Y3(BO3)S3 (P-1), temp. 300 K
functional: r²SCAN
lattice thermal conductivity: 3.2 W m⁻¹ K⁻¹
isotope-pure lattice thermal conductivity (LTC): 3.2 W m⁻¹ K⁻¹
lattice thermal conductivity of a polycrystal with 100 nm grains: 2.3 W m⁻¹ K⁻¹
phonon thermal diffusivity D_ph: 1.6 mm²/s
volumetric heat capacity at constant volume: 1.98 MJ/(m³ K)
anharmonic phonon linewidth as a percentage of phonon frequency (weighted by heat capacity): 2.1

CuAl2-type FeGe2
functional: r²SCAN
square root of the c-axis mean-square displacement (MSD) of Fe at 298 K: 0.064 Å
Fe RMS displacement ⊥ c at 298 K: 0.066 Å
square root of the c-axis mean-square displacement (MSD) of Ge at 298 K: 0.089 Å
Ge RMS displacement ⊥ c at 298 K: 0.072 Å

Hg4ZnTe5 (R3m), valence-band holes
functional: r2SCAN with spin–orbit coupling
remark: The undoped crystal's own electrons and holes change the coefficient by 10 μV/K or more up to 10¹⁹ per cm³ at 300 K, up to 10¹⁹ at 600 K and up to 10²⁰ at 900 K, and the second set's often at heavier doping and lower temperature too. Those values, of which some even have their sign reversed, hang on the overlap, and on giving electrons and holes the same relaxation time. r2SCAN can close a real gap
S (300 K, doping 1e+18 cm⁻³): -10 μV/K
S (300 K, doping 1e+19 cm⁻³): 127 μV/K
S (300 K, doping 1e+20 cm⁻³): 70 μV/K
S (300 K, doping 1e+21 cm⁻³): 26 μV/K

In2AlN3 (Cmc21)
functional: HSE
theoretical band gap E_g: 2.10 eV

SrRuO4F (C2/m)
functional: r²SCAN
mean Sr Bader volume: 17.2 Å3
mean Ru Bader volume: 11.2 Å3
mean O Bader volume: 17.6 Å3
mean F Bader volume: 16.3 Å3

Zr2Nb3CrN6 (P3m1), non-spin-polarized
functional: DFT-LDA
near-Fermi-level density of states (DOS, window half-width ≈ 0.4 eV): 0.490 states/eV per atom

AgGa2Te3I (Cm)
functional: r2SCAN+rVV10
electric field gradient (EFG) V_zz at silver nuclei: -5.21 ×10²¹ V/m²
(V_xx − V_yy)/V_zz at the Ag site: 0.20
electric field gradient (EFG) V_zz at iodine nuclei: 52.7 ×10²¹ V/m²
(V_xx − V_yy)/V_zz at the I site: 0.63
modulus of the iodine nuclear quadrupole coupling e²Qq/h: 876 MHz
max. NQR freq. (I): 246 MHz

LaCuOTe (P4/nmm)
functional: HSE06 with spin-orbit coupling where it matters, at 300 K
m*_DOS,h (HSE06): 0.54 mₑ

Ba2Fe2OS2F2 (I4/mmm)
functional: r²SCAN
ω_max(Γ) without LO-TO splitting: 402 cm-1
strength of the most intense infrared absorption line normalised to the summed strength of all lines: 29 %
band strength A of the most intense infrared absorption: 1226 km/mol per formula unit
volume-normalised total infrared band strength: 25.95 km/mol per Å³
position of the strongest IR band: 402 cm-1

BaSr2Zn2Si2 (R-3m)
functional: r2SCAN+rVV10
average Bader charge of Ba: 1.22 e
average Bader charge of Sr: 1.10 e
average Bader charge of Zn: -0.30 e
average Bader charge of Si: -1.19 e

MgMnTe2 (P-4m2)
functional: r²SCAN
AFM ordering temperature (T_N): 122 K
MFA critical temperature T_c: 198 K
Weiss temperature θ_W: -202 K
total magnon bandwidth W_mag: 21 meV
speed of the fastest magnons: 10 km s⁻¹
smallest spin wave velocity: 4.7 km s⁻¹

rutile-type MgH2, 4.5 GPa
functional: GGA-PBEsol
lowest zone-centre optic mode frequency (negative when imaginary): 65.90 cm-1